First-principles data

Calculations on K on La's site in KLaTe2 (space group R-3m) with r2SCAN+rVV10 with HSE06 band edges (remark: further charges may be stable) yield a FWHM at room temperature of the luminescence from electron capture by a centre of charge -1 of 0.32 eV.

With r2SCAN with HSE06 band edges, we obtain for a V_{O} center in RbTmP₄O₁₂ (space group P2₁/c, No. 14) (4e site (0.16, 0.71, 0.1)) a FWHM at room temperature of the luminescence from electron capture by a centre of charge +1 of 0.99 eV.

With r2SCAN with HSE06 band edges, we obtain for a Mg_{Ti} center in Mg₆TiO₈ (space group Fm3̄m, No. 225) (remark: further charges may be stable) a FWHM at room temperature of the luminescence from electron capture by a centre of charge -1 of 0.71 eV.

With r2SCAN with HSE06 band edges, we obtain for a V_{S} center in Ga₅As₃S₃ (space group Pmm2, No. 25) (1b position, fractional coordinates 0, 0.5, 0.8) an emission FWHM at room temperature for hole capture in charge state -1 of 0.25 eV.

Calculations on N on O's site in Ba5Pt2O9 (space group P321) (site 3f at 0.15 0 0.5) with r2SCAN with HSE06 band edges yield a FWHM at room temperature of the luminescence from electron capture by a centre of charge 0 of 0.49 eV.

With r2SCAN with HSE06 band edges, we obtain for a V_{O} center in Li₃NbO₄ (space group I4̄3m, No. 217) (Wyckoff site 24g, x = 0.12, y = 0.12, z = 0.64) (remark: further charges may be stable) an emission FWHM at room temperature for hole capture in charge state +1 of 0.73 eV.

Calculations on V on Hg's site in HgBeTe2 (space group I-42d) with r2SCAN+rVV10 with HSE06 band edges (remark: further charges may be stable) yield a FWHM at room temperature of the luminescence from electron capture by a centre of charge +1 of 0.29 eV.

Calculations on a N_{O} center in Cs₂UO₂(P₂O₇) (space group Pmmn, No. 59) (2b position, fractional coordinates 0.25, 0.75, 0.09) with r2SCAN with HSE06 band edges yield an emission FWHM at room temperature for hole capture in charge state -1 of 0.66 eV.

Calculations on interstitial In in In2(CN2)3 (space group R-3c) with r2SCAN with HSE06 band edges (remark: further charges may be stable) yield an emission FWHM at room temperature for hole capture in charge state +2 of 0.63 eV.

With r2SCAN with HSE06 band edges, we obtain for a C_{N} center in alpha-P₃N₅ (space group C2/c, No. 15) (Wyckoff site 8f, x = 0.14, y = 0.36, z = 0.9) a FWHM at room temperature of the luminescence from electron capture by a centre of charge 0 of 0.73 eV.

With r2SCAN with HSE06 band edges, we obtain for a Taᵢ center in hexagonal perovskite Ba₅Ta₄O₁₅ (remark: further charges may be stable) an emission FWHM at room temperature for hole capture in charge state +3 of 0.65 eV.

Calculations on P on Ga's site in Ga3AlP4 (space group P-43m) with HSE06 yield an emission FWHM at room temperature for hole capture in charge state +1 of 0.31 eV.

Calculations on interstitial Se in CdZnSe2 (space group Pmn21) with r2SCAN+rVV10 with HSE06 band edges yield a FWHM at room temperature of the luminescence from electron capture by a centre of charge +1 of 0.26 eV.

Calculations on an Oᵢ center in monoclinic MgWO₄ with r2SCAN with HSE06 band edges yield an emission FWHM at room temperature for hole capture in charge state -2 of 0.72 eV.

With r2SCAN+rVV10 with HSE06 band edges, we obtain for a Sb_{Se} center in AgGaP₂Se₆ (space group P3̄1c, No. 163) an emission FWHM at room temperature for hole capture in charge state -1 of 0.37 eV.

Calculations on Al on Si's site in La2SiO5 (space group P21/c) with r2SCAN with HSE06 band edges (remark: further charges may be stable) yield a FWHM at room temperature of the luminescence from electron capture by a centre of charge 0 of 0.70 eV.

Calculations on Ga on N's site in Ga7BN8 (space group Cm) (site 4b at 0.08 0.28 0.53) with HSE06 (remark: further charges may be stable) yield an emission FWHM at room temperature for hole capture in charge state +1 of 0.56 eV.

Calculations on P on Si's site in Ag2ZnSiSe4 (space group I-4) with r2SCAN with HSE06 band edges yield an emission FWHM at room temperature for hole capture in charge state 0 of 0.34 eV.

Calculations on S vacancy in Bi3SbS6 (space group P21/m) (site 2e at 0.75 0.25 0.2) with r2SCAN+rVV10 with HSE06 band edges (remark: further charges may be stable) yield an emission FWHM at room temperature for hole capture in charge state 0 of 0.36 eV.

Calculations on an Oᵢ center in Sr₃B₆O₁₁F₂ (space group P2₁, No. 4) with r2SCAN with HSE06 band edges yield a FWHM at room temperature of the luminescence from electron capture by a centre of charge -1 of 0.96 eV.

With r2SCAN with HSE06 band edges, we obtain for a V_{Si} center in gamma-Y₂Si₂O₇ a FWHM at room temperature of the luminescence from electron capture by a centre of charge -3 of 0.79 eV.

With r2SCAN with HSE06 band edges, we obtain for a Cl_{O} center in carlfriesite (CaTe₃O₈) (Wyckoff site 8f, x = 0.1, y = 0.24, z = 0.12) an emission FWHM at room temperature for hole capture in charge state -1 of 0.64 eV.

Calculations on interstitial Te in Ba2OTe (space group P4/nmm) with r2SCAN+rVV10 with HSE06 band edges yield a FWHM at room temperature of the luminescence from electron capture by a centre of charge +1 of 0.40 eV.

Calculations on a F_{O} center in InNbO₄ (space group C2/m, No. 12) (on the 4i (0.13, 0, 0.99) site) with r2SCAN with HSE06 band edges (remark: further charges may be stable) yield an emission FWHM at room temperature for hole capture in charge state 0 of 0.57 eV.